Simulation summary

r2SCAN+D3(BJ) run on C4S6 (P21/c) finished: conventional cell volume (20 atoms) = 382.8 Å³
hybrid DFT (HSE06) run on Sc(C2H3O3N2)(OH)F (No. 4) finished: unit cell volume = 567.3 Å³, number of formula units Z = 4